Computed values

According to r²SCAN+U, Ni3Fe(PO4)4 (Pm) has an elastic constant C44 of 56.5 GPa, an elastic constant C55 of 54.3 GPa, an elastic constant C66 of 40.2 GPa, an elastic constant C15 of -1.4 GPa, an elastic constant C25 of -0.5 GPa and an elastic constant C35 of -3.2 GPa. At the r2SCAN level, the complex formed by a Si-for-In substitution and an As monovacancy in CuAu-type In0.5Ga0.5As (chemically ordered alloy) shows a complex binding energy ((Si_In-V_As)^{2+} formed from Si_In^{+} + V_As^{+}, positive = bound) of -0.70 eV. According to r2SCAN, the LaSi3N5(010) surface (P212121) (terminated by La over N, Si and N, from the bulk band edges) has a surface ionization energy of 3.8 eV. According to r2SCAN, LuPt8 (I4/mmm) has a magnetization M of 0.0 μ_B/atom. According to HSE06, InAl2B28 (P1) has a computed band-gap energy (incl. SOC) of 0.00 eV. At the r2SCAN level, Ti5C4O (R-3m) shows a minimum Ti–C interatomic distance of 2.07 Å and a minimum Ti–O interatomic distance of 2.23 Å. According to r2SCAN, Zr3CN2 (P-3m1) has a maximum phonon energy of 77 meV. At the r²SCAN+U level, Mn3Cr2Sb(PO4)6 (P1) shows a ⟨q_Bader⟩(Mn) of 1.74 e, a ⟨q_Bader⟩(Cr) of 2.00 e, a ⟨q_Bader⟩(Sb) of 3.22 e, a ⟨q_Bader⟩(P) of 3.88 e and a ⟨q_Bader⟩(O) of -1.49 e. According to r²SCAN+rVV10, AuSb2H4F16 (P-1) has an elastic constant C44 of 7.1 GPa, an elastic constant C55 of 14.4 GPa, an elastic constant C66 of 13.4 GPa, an elastic constant C14 of -0.3 GPa, an elastic constant C15 of -0.7 GPa and an elastic constant C16 of 0.6 GPa. At the PET-MAD-S 1.6+D3(BJ) (machine-learned potential) level, Ca3Cd2Cu2As4 (P-3m1) (-1.5% (11-20) biaxial strain) shows a lowest zone-centre optic mode frequency (negative when imaginary) of 50.59 cm-1. At the r2SCAN level, GeC (R-3m) (+3% biaxial strain in the (10-10) plane, other dimensions held) shows a computed min. direct gap of 1.651 eV. According to r2SCAN, La2NiPt3Sn4 (P-4m2) has a Drude plasma frequency of 4.15 eV, a r.m.s. Fermi speed of 5.02 ×10⁵ m/s, a ρ_0 × λ of 15.3 ×10⁻¹⁶ Ω m², a minimum plasma frequency of 2.69 eV, a maximum plasma energy ħω_p of 4.71 eV and a resistivity–mean free path product along the best axis of 12.1 ×10⁻¹⁶ Ω m². At the MACE-MPA-0 (machine-learned potential) level, NaRuPb2O6 (R3) shows a cell volume per atom of 15 Å³ per atom. At the r2SCAN level, Y3Au4Al4 (Immm) shows a real dielectric function ε_1(633 nm) of 1.5 and an optical dielectric constant (imaginary part, 633 nm) of 17. At the r2SCAN level, Ti4Cu8Zn3Al (Pm-3m) shows a cell volume per atom of 13 Å³ per atom. According to r2SCAN, TaNb2Mo (I4/mmm) has a Drude plasma frequency of 7.43 eV, a r.m.s. Fermi speed of 5.78 ×10⁵ m/s, a ρ_0 × λ of 5.72 ×10⁻¹⁶ Ω m², a minimum plasma frequency of 6.87 eV, a maximum plasma energy ħω_p of 7.69 eV and a resistivity–mean free path product along the best axis of 5.31 ×10⁻¹⁶ Ω m². At the rVV10 level, C20H24N4O10 (P-1) (remark: doubtful: the cell isn't fully relaxed) shows an average electron effective mass of 4.67 m_e. At the WC level, InSnSb (P3m1) (+1.5% strain applied along the [0001] axis) shows a density of electronic states g(E) within roughly 0.2 eV on either side of the Fermi level of 0.400 states/eV per atom and a mean magnitude of the group velocity on the Fermi surface of 8.715 10⁵ m/s. According to vdW-DF-cx, Sr2PtH4 (I4/mmm) has a hole effective mass (harmonic mean over directions) of 0.554 m_e. According to r²SCAN+rVV10, TiSnO3 (P21/m) (at 300 K) has a median v_g of heat-carrying phonons along the direction of lowest κ of 1.6 km s⁻¹ and a τ_median of heat carriers along the axis of smallest κ of 7.6 ps. At the r²SCAN+U level, Ca4Ti4O11 (Pm) shows a cell volume per atom of 12 Å³ per atom. According to r²SCAN+rVV10, AgInCl4 (P-42c) has an EFG tensor eigenvalue V_zz for Ag of -2.87 ×10²¹ V/m², an asymmetry parameter η of the Ag EFG tensor of 0.00, an EFG tensor eigenvalue V_zz for In of 2.56 ×10²¹ V/m², an asymmetry parameter η of the In EFG tensor of 0.52, a size of the In NMR quadrupolar coupling C_Q of 47.8 MHz and a highest In NQR frequency of 7.79 MHz. According to r2SCAN, LaNiZn (P-62m) has a ρ (I ∥ a) at 300 K of 92 μΩ·cm and a c-axis resistivity at 300 K of 53 μΩ·cm. At the r2SCAN level, Ti3Pd2Si3 (Cmcm) shows a K_0 of 167 GPa. At the r2SCAN level, SrGe2O5 (P-1) shows a Sr a-axis RMS displacement at 298 K of 0.071 Å, an rms vibrational amplitude of Sr in the b direction at 298 K of 0.077 Å, a u_rms of Sr along c at 298 K of 0.092 Å, a Ge a-axis RMS displacement at 298 K of 0.064 Å, an rms vibrational amplitude of Ge in the b direction at 298 K of 0.059 Å and a u_rms of Ge along c at 298 K of 0.058 Å. At the r²SCAN+U level, CoGa2TiO6 (R3) shows an electron density-of-states effective mass of 9.3 m_e, a conduction band effective density of states N_c at 300 K of 7.1e+20 cm⁻³, a CB1–CB2 separation within the CBM spin channel of 0.01 eV, a hole effective mass of 7.4 m_e, a m_dh* of 12 m_e and an effective density of states at the valence band edge at 300 K of 1e+21 cm⁻³. At the r2SCAN level, Ba3InSb2O9 (P-3m1) (remark: metallic, and in good metals electrons carry most of the heat) shows a B/G of 1.70, a longitudinal wave speed c_L of 6.09 km s⁻¹, a shear-wave speed c_s of 3.50 km s⁻¹, a Debye velocity of 3.88 km s⁻¹, a Debye characteristic temperature of 473 K and a κ_L,min of 1.2 W m-1 K-1. According to r²SCAN + spin-orbit coupling, CuInZrSeS2 (Cmcm) (remark: The undoped crystal's own electrons and holes change the coefficient by 10 μV/K or more up to 10¹⁸ per cm³ at 600 K and up to 10¹⁹ at 900 K, and the second set's often at heavier doping and lower temperature too. Those values hang on the gap, and on giving electrons and holes the same relaxation time. r2SCAN usually makes a gap too narrow) has a S_c (undoped, 300 K) of 684 μV/K, a S_c (undoped, 600 K) of 407 μV/K and a S_c (undoped, 900 K) of 288 μV/K. At the r2SCAN level, Rh2NiSn (I4/mmm) shows a computed band-gap energy (incl. SOC) of 0.00 eV. At the HSE06 level, a Ge monovacancy in K2GeSe3 (P-1) (remark: further charges may be stable) shows a (2+/0) thermodynamic transition level above the valence band edge of 0.70 eV, a (2+/0) thermodynamic transition level below the conduction band edge of 1.96 eV, a (0/2−) thermodynamic transition level above the valence band edge of 2.24 eV and a (0/2−) thermodynamic transition level below the conduction band edge of 0.42 eV. According to r2SCAN, Li4Ba3As4 (Immm) (temp. 600 K) has a lattice thermal conductivity along the a axis within a single 100 nm grain of 0.82 W m-1 K-1, a phonon thermal conductivity in the b direction inside one 100 nm grain of 0.68 W m-1 K-1 and a lattice contribution to the thermal conductivity along c within one grain of size 100 nm of 0.49 W m-1 K-1. At the PET-MAD-S 1.6 (machine-learned potential) level, FrNa2Li2CuP2 (C2/m) (remark: doubtful: the cell and its end members may not have kept one structure) shows an enthalpy of mixing ΔH_mix from the R-3m end members FrNa2Cu3P2 and FrNa2Li3P2 of -26.27 meV per atom.